First-principles data

r2SCAN+rVV10 with HSE06 band edges gives the SrS(100) [Fm3̄m]/BaMg₂Bi₂(0001) [P3̄m1] interface a valence band discontinuity ΔEv (positive if higher in SrS) of -2.78 eV and a conduction band discontinuity ΔEc (positive if higher in SrS) of 0.0665 eV.

r2SCAN meta-GGA predicts that Y6Zn5Sn (Immm) has an elastic constant C11 of 127 GPa, an elastic constant C12 of 50.6 GPa, an elastic constant C13 of 23.8 GPa, an elastic constant C22 of 102 GPa, an elastic constant C23 of 46.4 GPa and an elastic constant C33 of 121 GPa.

r2SCAN+rVV10 gives Sc₂SnTe₅ (I4/mmm) a cell volume per atom of 29.2 Å³ per atom.

r2SCAN+U gives CoBO₃ (R3̄c) an elastic constant C11 of 551 GPa, an elastic constant C12 of 148 GPa, an elastic constant C13 of 126 GPa, an elastic constant C33 of 334 GPa, an elastic constant C44 of 149 GPa and an elastic constant C14 of 42.9 GPa.

HSE06 hybrid DFT predicts that a calcium dopant on a hafnium site next to an indium dopant on a hafnium site (CaHf–InHf) in monoclinic HfO₂ (remark: the host may rearrange around Ca_Hf–In_Hf(0); shallow levels aren't counted) has a maximum stable defect charge q of 0 e.

r2SCAN+SOC predicts that an indium dopant on an aluminum site (InAl) in Sr₂Pd₄Zn₃Al (P4̄m2) (sublattice concentration 1/4) (remark: doubtful: it includes the strain energy of another functional's geometry) has a substitution energy of 0.22 eV.

r2SCAN meta-GGA gives SrPdSn₂Ge (I4mm) an interband imaginary permittivity ε″ at 0.5 eV of 72, an interband imaginary permittivity ε″ at 0.75 eV of 48, an interband imaginary permittivity ε″ at 1 eV of 35, an interband imaginary permittivity ε″ at 1.25 eV of 17, an interband imaginary permittivity ε″ at 1.5 eV of 15 and an interband imaginary permittivity ε″ at 2 eV of 23.

r2SCAN+rVV10 gives a random alloy of Sb1.75Rh0.25Se3 (P1) (remark: The cell didn't keep the structure that is given, since its atoms moved up to 1.3 Å from their sites, so its values are those of a distorted form) an E_f of -0.28 eV per atom.

TASK gives a (001) slab of Rb₂PdH₂ (I4/mmm) (t_film = 6.3 Å) a surface ionization energy of 1.19 eV.

r2SCAN meta-GGA predicts that Ba2InAl (Amm2) has an E_f of -0.34 eV per atom.

r2SCAN+rVV10 gives glassy ZrSiO₄ (remark: a learned potential made the glass) a density of 3.78 g cm⁻³.

HSE06 hybrid DFT predicts that a randomly substituted solid solution of CuAlₓGa₁₋ₓTe₂ (x = 0.125) (I4̄2d) has a computed band gap of 1.45 eV.

r2SCAN meta-GGA gives Y₅ScSe₆ (C2/m) a 4d orbital population per Y atom (occupied states) of 2.2, a 3d orbital population per Sc atom (occupied states) of 1.9, a centre of gravity of the occupied Sc 3d states with respect to the Fermi energy of -2.98 eV, a 4p orbital population per Se atom (occupied states) of 4.6 and a centre of gravity of the occupied Se 4p states with respect to the Fermi energy of -5.31 eV.

G0W0 from r2SCAN predicts that Li₃VO₄ (I4̄2m) has a computed spin-orbit-corrected G0W0 minimum direct gap of 7.00 eV and a computed direct QP gap minus fundamental QP gap (G_0W_0, SOC included) of 0.09 eV.

HSE06 hybrid DFT gives MgNa₂SnS₄ (I4̄) a computed band gap of 3.57 eV.

r2SCAN+rVV10 predicts that the Ta-terminated ε-TaN-type TaN(0001)–Sb(0001) interface has an ideal work of separation of 3.21 J/m2, an adhesion work (no more than twice the surface energy of the metal) of 0.601 J/m2, a Young–Dupré contact angle of 0 deg and an interfacial distance of 1.85 Å.